Simulation summary

| formula | functional | remark | φ_Bn [eV] | φ_Bp [eV] |
|---|---|---|---|---|
| Fm-3m Cu(110) on Immm Rb2PtS2(011), fit 2 | r²SCAN+rVV10 with HSE06 band edges | this method failed a lab check: a barrier's change between two metals on one substrate | 0.581 | 1.83 |
| I4/mcm CuAl2(110) on P63/mmc WSe2(0001) | r²SCAN+rVV10 with HSE06 band edges | this method failed a lab check: a barrier's change between two metals on one substrate | 0.67 | 0.74 |
| monolayer GeSe on Cu(111) | r²SCAN+rVV10 with HSE06 band edges | this method failed a lab check: a barrier's change between two contacts, against spectra | 0.92 | 0.95 |
| SnS(100) contacted by ScB12(111) | r²SCAN+rVV10 with HSE06 band edges | this method failed a lab check: a barrier's change between two metals on one substrate | 0.199 | 1.03 |